fluorite CdF2 in Fm-3m was studied in r2SCAN, Reuss's bound at 300 K, where its compression modulus equals 104 GPa. Measurements on it find a bulk modulus of 100.53 GPa (fluorite, 295 K, isothermal, ultrasonic pulse).
Sc4SeS3Cl4 in Fmm2 was studied in PET-OMat-S+D3(BJ) (machine-learned potential), where its compression modulus equals 31 GPa.
Within r2SCAN+rVV10, Ag2Hg4Ni3F30 in P-3 is found to have a compression modulus of 38 GPa.
Within DFT-r2SCAN, Hf2Mn3SiH3 in R3m is found to have a compression modulus of 142 GPa.